- C15H12F2O2 in P-1: r²SCAN+rVV10 elastic modulus c11 17.6 GPa, elastic modulus c12 5.4 GPa, elastic modulus c13 11.0 GPa, elastic modulus c22 29.4 GPa, elastic modulus c23 6.5 GPa, elastic modulus c33 27.2 GPa
- Cs2SiB4S9 in C2: r²SCAN+rVV10 electron DOS effective mass 4.1 m₀, NC (300 K) 2e+20 cm⁻³, E_CB2 − E_CB1 0.95 eV, effective mass of a hole (m*h) 2.7 m₀, density of states effective mass of holes 2.4 m₀, Nv at 300 K 9.1e+19 cm⁻³